Simulation summary

[DFT (r2SCAN)] Ba2NH(0001) slab [R-3m], top layer half a layer of H, then Ba: perpendicular relaxation of the outermost hydrogen atoms away from the slab's central plane = -0.50 Å
[HSE06 with spin–orbit coupling] ZnSiAsP [I212121], electrons: maximum power factor divided by relaxation time at 300 K with a Seebeck coefficient magnitude of at least 100 μV/K = 7.0 ×10¹⁰ W/(m K² s), maximum power factor divided by relaxation time at 900 K with a Seebeck coefficient magnitude of at least 100 μV/K = 45 ×10¹⁰ W/(m K² s)